With DFT (r2SCAN), we obtain for ZnSc5Se4 (I4/m) an interband ε2 (3 eV) of 6.0 and an interband ε2 (5 eV) of 7.0.

With hybrid DFT (HSE06), we obtain for CaMn4O8 (R-3m) a calculated least direct gap of 1.59 eV.

Calculations on BaMgPdAg (R3m) with DFT (r2SCAN) yield a field gradient Vzz (Ba) of -9.24 ×10²¹ V/m², a field gradient's asymmetry (Ba) of 0.00, a quadrupole coupling size (Ba) of 52.7 MHz, a highest NQR line (Ba) of 26.4 MHz, a field gradient Vzz (Mg) of 2.52 ×10²¹ V/m² and a field gradient's asymmetry (Mg) of 0.00.

With DFT (r2SCAN), we obtain for Sc5Ru4Au (P4/mmm) a formation energy of -0.68 eV per atom.

With r2SCAN+rVV10, we obtain for ordered ZnTe0.8Se0.2 (P3m1) a density of 5.64 g/cm³, an energy above competing phases of 23 meV/atom and a cohesive energy of 2.68 eV/atom.

Calculations on Sr2CeTa2N6 (I4/mmm) with hybrid DFT (HSE06) yield a calculated band gap of 1.59 eV.

With r2SCAN+U, we obtain for Gd2W2O7 (I41/a) an electrons per atom (filled shells, Gd 5d) of 1.1, a band centre from the valence band top (filled shells, Gd 5d) of -5.18 eV, an electrons per atom (filled shells, Gd 4f) of 7.1, a band centre from the valence band top (filled shells, Gd 4f) of -4.78 eV, an electrons per atom (filled shells, W 5d) of 3.5 and a band centre from the valence band top (filled shells, W 5d) of -4.18 eV.

Calculations on Cr9C7N2(1 0 2) (Amm2) (no spin) with DFT (r2SCAN) yield a surface energy of 3.57 J/m².

Calculations on YZrBi (I4/mmm) with r2SCAN+rVV10 yield a mean Bader charge (Y) of 1.45 e, a mean Bader charge (Zr) of 0.49 e and a mean Bader charge (Bi) of -1.94 e.

Calculations on MnPt3Ge (P-1) with DFT (r2SCAN) yield a states at the Fermi level of 0.28 per eV per atom.

With DFT (r2SCAN), we obtain for Cs2RbYF6 (Fm-3m) a mean electron effective mass of 0.49 electron masses.

Calculations on CuAl2-type iron digermanide (at 300 K) with DFT (r2SCAN) yield a cubic forces at classical thermal displacements percent of harmonic of 18, a four phonon percent of heat carrying phonons scattering of 8 and a tunnelling percent of conductivity of 2.

Calculations on ScCoRuIn (F-43m) with DFT (r2SCAN) yield a reflectance (450 nm) of 37 %, a reflectance (550 nm) of 55 %, a reflectance (633 nm) of 47 % and a reflectance (650 nm) of 49 %.

Calculations on Ca(111)/KCl(001) with r2SCAN+rVV10 (remark: this method failed a lab check: a work of adhesion's change between two substrates) yield a work of separation of 0.25 J/m², a work of adhesion (at most twice the metal's surface energy) of 0.25 J/m² and a contact angle of 124 degrees.

With DFT (r2SCAN), we obtain for Y2Zn2Ga (C2/m) an absorption of a small sphere in water (400 to 700 nm) of 21 μm²/μm³ and an absorption of a small sphere in water (700 to 1350 nm) of 6.1 μm²/μm³.

Calculations on Sc2RuSi2 (P4/mbm) with DFT (r2SCAN) yield a wavelength (dip in reflectance) of 550 nm and a reflectance (dip in reflectance) of 45 %.

With DFT (r2SCAN), we obtain for Cu2CdSnSe3Te (Cm) (remark: doubtful: the k-points may have missed a band edge, or a crossing of bands) a calculated gap between filled and empty levels of 0.038 eV.

With PET-MAD-S 1.6 (machine-learned potential), we obtain for Sr2Si3Al5 (P-4m2) a volume of 20.9 Å³ per atom.

Calculations on BaNbF6 (R-3m) with DFT (r2SCAN) yield a site moments (Nb) of 0.49 μB.

With DFT (r2SCAN), we obtain for ThGaAl (P-6m2) an electrons per atom (filled shells, Th 6d) of 2.9, a band centre from the Fermi level (filled shells, Th 6d) of -2.21 eV, an electrons per atom (filled shells, Th 5f) of 0.3, a band centre from the Fermi level (filled shells, Th 5f) of -1.81 eV, an electrons per atom (filled shells, Ga 4s) of 0.9 and a band centre from the Fermi level (filled shells, Ga 4s) of -7.39 eV.

Calculations on NdAgOS (P4/nmm) with DFT (r2SCAN) (remark: 4f moments left out) yield a net magnetic moment of 0.00 μB per atom.

Calculations on TlV3O8 (P21/m) (at 300 K) with DFT (r2SCAN) yield a median free path (heat carriers) of 1.9 nm, a median speed (heat carriers) of 1.6 km/s and a median lifetime (heat carriers) of 1.2 ps.

With DFT (r2SCAN), we obtain for Na4Zr3S8 (R-3m) an electron density of states mass of 1.7 m_e, an effective density of conduction states at 300 K of 5.5e+19 per cm³, a distance to the next conduction band of 0.00 eV, a hole mass of 1.4 m_e, a hole density of states mass of 3.8 m_e and an effective density of valence states at 300 K of 1.9e+20 per cm³.

With hybrid DFT (HSE06), we obtain for a Sn_Pb center (site 2 of 2) in ordered Cs1.5Rb0.5CdPb (Pm) (1 in 8) a substitution energy of -0.07 eV.

With r2SCAN + SOC, we obtain for BaAsS2 (P21/c) a undoped carriers of each sign (900 K) of 2.3e+16 per cm³.

With DFT (r2SCAN), we obtain for LaMnC2 (Amm2) an elastic constant (C44) of 105 GPa, an elastic constant (C55) of 73.8 GPa and an elastic constant (C66) of 77.1 GPa.

With r2SCAN+rVV10, we obtain for PtGe2(110) (Pnnm) with a Ni(110) (Fm-3m) overlayer a work of separation of 3.33 J/m², a shortest distance across of 2.28 Å and a contact potential of -0.144 eV.

Calculations on TiAlSb (I4/mmm) with DFT (r2SCAN) yield an absorption of a small sphere in water (400 to 700 nm) of 12 μm²/μm³ and an absorption of a small sphere in water (700 to 1350 nm) of 5.1 μm²/μm³.

Calculations on La4Ti5Si4O22 (C2/m) with DFT (r2SCAN) yield a density of 4.93 g/cm³, an energy above competing phases of -3 meV/atom and a cohesive energy of 6.83 eV/atom.

With DFT (PBEsol), we obtain for MoV2N (C2/m) a lowest optical phonon at the zone centre (negative if imaginary) of 181.6 cm⁻¹, an electron-phonon coupling constant λ of 0.643 and an electrons' mean free path at 300 K of 3.307 nm.

Calculations on Co on Lu's site in LuBi3O6 (R-3) (site 3a at 0 0 0) with r2SCAN with HSE06 band edges (remark: further charges may be stable; Its formation energy is below zero at every Fermi level, so either the crystal takes up this defect in bulk, or a competing phase that would limit it isn't listed) yield an emission width at 300 K (electron capture at charge +1) of 0.45 eV.

Calculations on pyrochlore gadolinium stannate with DFT (r2SCAN) yield a Curie Weiss temperature of -15 K. Measurements on it find a Curie-Weiss temperature of -10 K (pyrochlore, approximate).